formula	symmetry	system	theory	longest Ga–X distance (X = first-shell neighbor) [Å]	εzz (z normal to the (001) plane) [%]
monoclinic GaIn₂As₃	C2/m	-1% biaxial strain parallel to (001)	DFT-PBEsol	3.286	0.564